Calculated properties

r²SCAN+rVV10 shifted to the HSE06 gap predicts that monoclinic Ba$_2$SnTe$_4$ (P2$_1$/c) has a calculated excess of the optical onset over the energy gap of 0.06 eV, a direct absorption onset at α = 10 μm⁻¹ of 1.71 eV, a direct optical absorption coefficient α at λ = 589 nm of 18 per μm and a theoretical maximum power conversion efficiency of a 0.5 μm thick solar cell from direct absorption of 31.0 %.
r²SCAN shifted to the HSE06 gap gives monoclinic AuGeO$_6$Te (C2/c) a calculated excess of the optical onset over the energy gap of 0.18 eV, a direct absorption onset at α = 10 μm⁻¹ of 2.31 eV, a direct optical absorption coefficient α at λ = 589 nm of 0.00 per μm and a theoretical maximum power conversion efficiency of a 0.5 μm thick solar cell from direct absorption of 15.3 %.
r²SCAN+rVV10 shifted to the HSE06 gap predicts that rhombohedral Bi$_6$Ca$_8$Sr (R-3) has a calculated excess of the optical onset over the energy gap of 0.35 eV, a direct absorption onset at α = 10 μm⁻¹ of 2.08 eV, a direct optical absorption coefficient α at λ = 589 nm of 12 per μm and a theoretical maximum power conversion efficiency of a 0.5 μm thick solar cell from direct absorption of 24.6 %.
r²SCAN+rVV10 shifted to the HSE06 gap predicts that monoclinic CaSe$_4$Y$_2$ (P2/m) has a calculated excess of the optical onset over the energy gap of 1.10 eV, a direct absorption onset at α = 10 μm⁻¹ of 3.28 eV, a direct optical absorption coefficient α at λ = 589 nm of 0.024 per μm and a theoretical maximum power conversion efficiency of a 0.5 μm thick solar cell from direct absorption of 3.7 %.
r²SCAN+rVV10 shifted to the HSE06 gap gives tetragonal BrCl$_5$PtTl$_2$ (I4mm) a calculated excess of the optical onset over the energy gap of 0.86 eV, a direct absorption onset at α = 10 μm⁻¹ of 3.55 eV, a direct optical absorption coefficient α at λ = 589 nm of 0.00 per μm and a theoretical maximum power conversion efficiency of a 0.5 μm thick solar cell from direct absorption of 5.8 %.
r²SCAN+rVV10 shifted to the HSE06 gap predicts that orthorhombic AsS$_3$Sc (Pnma) has a calculated excess of the optical onset over the energy gap of 0.11 eV, a direct absorption onset at α = 10 μm⁻¹ of 3.03 eV, a direct optical absorption coefficient α at λ = 589 nm of 4.7 per μm and a theoretical maximum power conversion efficiency of a 0.5 μm thick solar cell from direct absorption of 26.6 %.
r²SCAN+rVV10 shifted to the HSE06 gap gives rhombohedral H$_2$TeTl$_2$ (R-3m) a calculated excess of the optical onset over the energy gap of 1.08 eV, a direct absorption onset at α = 10 μm⁻¹ of 1.80 eV, a direct optical absorption coefficient α at λ = 589 nm of 14 per μm and a theoretical maximum power conversion efficiency of a 0.5 μm thick solar cell from direct absorption of 6.6 %.
r²SCAN+rVV10 shifted to the HSE06 gap gives trigonal AsBiRb$_2$Sn$_2$ (P3m1) a calculated excess of the optical onset over the energy gap of 0.17 eV, a direct absorption onset at α = 10 μm⁻¹ of 1.66 eV, a direct optical absorption coefficient α at λ = 589 nm of 25 per μm and a theoretical maximum power conversion efficiency of a 0.5 μm thick solar cell from direct absorption of 3.5 %.
r²SCAN+U+rVV10 shifted to the HSE06 gap gives triclinic Br$_4$KMn (P-1) a calculated excess of the optical onset over the energy gap of 0.12 eV, a direct absorption onset at α = 10 μm⁻¹ of 1.55 eV, a direct optical absorption coefficient α at λ = 589 nm of 15 per μm and a theoretical maximum power conversion efficiency of a 0.5 μm thick solar cell from direct absorption of 29.2 %.
r²SCAN+rVV10 shifted to the HSE06 gap gives CmTeI (Pmmn) a calculated excess of the optical onset over the energy gap of 0.28 eV, a direct absorption onset at α = 10 μm⁻¹ of 2.67 eV, a direct optical absorption coefficient α at λ = 589 nm of 0.00 per μm and a theoretical maximum power conversion efficiency of a 0.5 μm thick solar cell from direct absorption of 10.3 %.
r²SCAN shifted to the HSE06 gap gives monoclinic Na$_5$P$_3$Si (P2$_1$/c) a calculated excess of the optical onset over the energy gap of 0.15 eV, a direct absorption onset at α = 10 μm⁻¹ of 2.79 eV, a direct optical absorption coefficient α at λ = 589 nm of 0.20 per μm and a theoretical maximum power conversion efficiency of a 0.5 μm thick solar cell from direct absorption of 17.1 %.
r²SCAN+rVV10 shifted to the HSE06 gap gives Tl3NdBi2S6 (C2/m) (remark: 4f levels left out) a calculated excess of the optical onset over the energy gap of 0.55 eV, a direct absorption onset at α = 10 μm⁻¹ of 2.48 eV, a direct optical absorption coefficient α at λ = 589 nm of 0.87 per μm and a theoretical maximum power conversion efficiency of a 0.5 μm thick solar cell from direct absorption of 15.0 %.
r²SCAN shifted to the HSE06 gap gives orthorhombic AcCuN$_4$Zr$_2$ (Cmcm) a calculated excess of the optical onset over the energy gap of 0.08 eV, a direct absorption onset at α = 10 μm⁻¹ of 1.62 eV, a direct optical absorption coefficient α at λ = 589 nm of 7.4 per μm and a theoretical maximum power conversion efficiency of a 0.5 μm thick solar cell from direct absorption of 25.0 %.
r²SCAN+rVV10 shifted to the HSE06 gap predicts that triclinic Cl$_8$H$_2$RbRu (P-1) has a calculated excess of the optical onset over the energy gap of 0.03 eV, a direct absorption onset at α = 10 μm⁻¹ of 2.08 eV and a theoretical maximum power conversion efficiency of a 0.5 μm thick solar cell from direct absorption of 23.0 %.
r²SCAN shifted to the HSE06 gap gives monoclinic Mn$_2$Na$_3$Se$_6$Ta (C2/m) a calculated excess of the optical onset over the energy gap of 0.09 eV, a direct absorption onset at α = 10 μm⁻¹ of 1.54 eV, a direct optical absorption coefficient α at λ = 589 nm of 21 per μm and a theoretical maximum power conversion efficiency of a 0.5 μm thick solar cell from direct absorption of 30.3 %.
r²SCAN shifted to the HSE06 gap predicts that triclinic Li$_4$O$_4$Rh (P-1) has a calculated excess of the optical onset over the energy gap of 0.14 eV, a direct absorption onset at α = 10 μm⁻¹ of 1.81 eV and a theoretical maximum power conversion efficiency of a 0.5 μm thick solar cell from direct absorption of 21.5 %.
r²SCAN+U shifted to the HSE06 gap gives monoclinic AsNiO$_6$Zn$_2$ (C2/c) a calculated excess of the optical onset over the energy gap of 0.10 eV, a direct absorption onset at α = 10 μm⁻¹ of 2.82 eV, a direct optical absorption coefficient α at λ = 589 nm of 0.00 per μm and a theoretical maximum power conversion efficiency of a 0.5 μm thick solar cell from direct absorption of 8.1 %.
r²SCAN shifted to the HSE06 gap gives monoclinic Li$_4$O$_6$RhTi (C2) a calculated excess of the optical onset over the energy gap of 0.00 eV, a direct absorption onset at α = 10 μm⁻¹ of 1.92 eV and a theoretical maximum power conversion efficiency of a 0.5 μm thick solar cell from direct absorption of 24.2 %.
r²SCAN shifted to the HSE06 gap predicts that orthorhombic O$_2$Pd (Pnnm) has a calculated excess of the optical onset over the energy gap of 0.47 eV, a direct absorption onset at α = 10 μm⁻¹ of 2.00 eV, a direct optical absorption coefficient α at λ = 589 nm of 28 per μm and a theoretical maximum power conversion efficiency of a 0.5 μm thick solar cell from direct absorption of 17.6 %.
r²SCAN+U shifted to the HSE06 gap predicts that ZnCr2O6 (C2/m) has a calculated excess of the optical onset over the energy gap of 0.56 eV, a direct absorption onset at α = 10 μm⁻¹ of 3.01 eV, a direct optical absorption coefficient α at λ = 589 nm of 0.00 per μm and a theoretical maximum power conversion efficiency of a 0.5 μm thick solar cell from direct absorption of 4.6 %.
r²SCAN+U+rVV10 shifted to the HSE06 gap gives monoclinic Cl$_6$MgMn (C2) a calculated excess of the optical onset over the energy gap of 0.27 eV, a direct absorption onset at α = 10 μm⁻¹ of 2.46 eV, a direct optical absorption coefficient α at λ = 589 nm of 0.00 per μm and a theoretical maximum power conversion efficiency of a 0.5 μm thick solar cell from direct absorption of 13.9 %.
r²SCAN shifted to the HSE06 gap predicts that orthorhombic CuGeSe$_3$Y (Cmcm) has a calculated excess of the optical onset over the energy gap of 0.64 eV, a direct absorption onset at α = 10 μm⁻¹ of 2.17 eV, a direct optical absorption coefficient α at λ = 589 nm of 8.7 per μm and a theoretical maximum power conversion efficiency of a 0.5 μm thick solar cell from direct absorption of 17.1 %.
r²SCAN+rVV10 shifted to the HSE06 gap gives monoclinic AuIn$_5$Te$_8$ (C2) a calculated excess of the optical onset over the energy gap of 0.58 eV, a direct absorption onset at α = 10 μm⁻¹ of 1.87 eV, a direct optical absorption coefficient α at λ = 589 nm of 18 per μm and a theoretical maximum power conversion efficiency of a 0.5 μm thick solar cell from direct absorption of 18.1 %.
r²SCAN shifted to the HSE06 gap gives tetragonal As$_2$Ba$_2$CdF$_2$Zn (P-4m2) a calculated excess of the optical onset over the energy gap of 1.05 eV, a direct absorption onset at α = 10 μm⁻¹ of 2.81 eV, a direct optical absorption coefficient α at λ = 589 nm of 0.27 per μm and a theoretical maximum power conversion efficiency of a 0.5 μm thick solar cell from direct absorption of 11.0 %.
r²SCAN shifted to the HSE06 gap predicts that tetragonal Cl$_2$O$_4$Sr$_3$Zn$_2$ (I4/mmm) has a calculated excess of the optical onset over the energy gap of 1.80 eV, a direct absorption onset at α = 10 μm⁻¹ of 4.66 eV, a direct optical absorption coefficient α at λ = 589 nm of 0.00 per μm and a theoretical maximum power conversion efficiency of a 0.5 μm thick solar cell from direct absorption of 0.5 %.
r²SCAN+rVV10 shifted to the HSE06 gap predicts that monoclinic Br$_6$RbTl$_3$ (P2$_1$/c) has a calculated excess of the optical onset over the energy gap of 0.10 eV, a direct absorption onset at α = 10 μm⁻¹ of 2.49 eV, a direct optical absorption coefficient α at λ = 589 nm of 0.00 per μm and a theoretical maximum power conversion efficiency of a 0.5 μm thick solar cell from direct absorption of 14.0 %.
r²SCAN+U shifted to the HSE06 gap gives CoAuO2 (R-3m) a calculated excess of the optical onset over the energy gap of 0.98 eV, a direct absorption onset at α = 10 μm⁻¹ of 2.36 eV, a direct optical absorption coefficient α at λ = 589 nm of 0.00 per μm and a theoretical maximum power conversion efficiency of a 0.5 μm thick solar cell from direct absorption of 7.8 %.
r²SCAN+rVV10 shifted to the HSE06 gap gives Na3HoEr2Te6 (C2/m) (remark: 4f levels left out) a calculated excess of the optical onset over the energy gap of 1.15 eV, a direct absorption onset at α = 10 μm⁻¹ of 3.04 eV, a direct optical absorption coefficient α at λ = 589 nm of 0.00 per μm and a theoretical maximum power conversion efficiency of a 0.5 μm thick solar cell from direct absorption of 2.9 %.
r²SCAN+rVV10 shifted to the HSE06 gap predicts that orthorhombic GdMnRbTe$_3$ (Cmcm) has a calculated excess of the optical onset over the energy gap of 0.25 eV, a direct absorption onset at α = 10 μm⁻¹ of 2.60 eV, a direct optical absorption coefficient α at λ = 589 nm of 0.00 per μm and a theoretical maximum power conversion efficiency of a 0.5 μm thick solar cell from direct absorption of 12.2 %.
r²SCAN shifted to the HSE06 gap predicts that orthorhombic N$_4$PuSm$_2$ (Pbam) (remark: 4f levels left out) has a calculated excess of the optical onset over the energy gap of 0.04 eV, a direct absorption onset at α = 10 μm⁻¹ of 2.07 eV and a theoretical maximum power conversion efficiency of a 0.5 μm thick solar cell from direct absorption of 20.9 %.
r²SCAN+rVV10 shifted to the HSE06 gap gives monoclinic Na$_2$Sc$_2$Te$_6$Th (C2/m) a calculated excess of the optical onset over the energy gap of 0.75 eV, a direct absorption onset at α = 10 μm⁻¹ of 2.40 eV, a direct optical absorption coefficient α at λ = 589 nm of 0.00 per μm and a theoretical maximum power conversion efficiency of a 0.5 μm thick solar cell from direct absorption of 10.3 %.
r²SCAN+rVV10 shifted to the HSE06 gap gives trigonal Br$_6$ITa$_3$Te (P3m1) a calculated excess of the optical onset over the energy gap of 0.00 eV, a direct absorption onset at α = 10 μm⁻¹ of 1.89 eV, a direct optical absorption coefficient α at λ = 589 nm of 2.4 per μm and a theoretical maximum power conversion efficiency of a 0.5 μm thick solar cell from direct absorption of 30.2 %.